Computed values

Cs₂Zr₃Se₆ (Cm) / r²SCAN+rVV10 / cell volume V (Z = 2) 657.6 Å³
Heusler Ni₂ZrGa / DFT (r2SCAN) / cell volume V 222.9 Å³ / number of atoms in the cell 16 / volume per atom 13.93 Å³
Ru6Sn5P (Immm) / HSEsol / cell volume V (Z = 2) 368.0 Å³
Ba₂MnZn₂P₂O₂ (I4/mmm) / DFT (r2SCAN) / cell volume V (Z = 2) 332.4 Å³